| crystal | space group | theory | result |
|---|---|---|---|
| ordered SnS0.5Te0.5 | R-3m | PBEsol | unit cell volume (hexagonal axes, 24 atoms) 650.8 Å³ |
| ZrCrSb | Pnma | r2SCAN | volume of the unit cell 239.4 Å³; number of atoms in the cell 12 |
| NaAuC2 | P4/mmm | PBEsol | volume of the conventional unit cell (4 atoms) 71.58 Å³ |
| Ca3V12O29(BO3) | P1 | HSE06 | volume of the unit cell (48 atoms) 658.1 Å³; volume per atom 13.71 Å³ |
| Tl2CeMgSe4 | P2/m | r2SCAN+rVV10 | cell volume 220.9 Å³; number of formula units Z 1 |
| Co2AgPd | P-6m2 | MACE-MPA-0 (machine-learned potential) | conventional cell volume 168.7 Å³; number of atoms in the cell 12 |
| Pt3Zn | P4/mmm | rev-vdW-DF2 | unit cell volume 59.26 Å³; number of atoms in the cell 4; volume per atom 14.82 Å³ |
| In4Sb3N | P-43m | PBEsol | cell volume V (8 atoms) 230.1 Å³ |
| Ga2AlP3 | P3m1 | PBE+D3 | cell volume V (Z = 1) 123.7 Å³ |
| Hf3NbAl2C2 | P3m1 | r2SCAN | unit cell volume 127.7 Å³; number of atoms in the cell 8 |
| ordered CdTe0.5S0.5 | P4/mmm | r2SCAN | cell volume V 97.98 Å³; number of atoms in the cell 4 |
| rock-salt MgSe | - | r2SCAN | unit cell volume 163.9 Å³; number of atoms in the cell 8 |
| TlIn3Br4 | Cmmm | MACE-MPA-0 (machine-learned potential) | cell volume V 616.6 Å³; number of formula units Z 2 |
| Fe3Au2 | P4/mmm | PBEsol | conventional cell volume 137.8 Å³; number of formula units Z 2; volume per atom 13.78 Å³ |
| Mg2CdP2 | P3m1 | SCAN | volume of the unit cell (5 atoms) 99.00 Å³ |
| Ba6Au3Sb2As | C2/c | PBEsol | unit cell volume 1540 Å³; number of formula units Z 4 |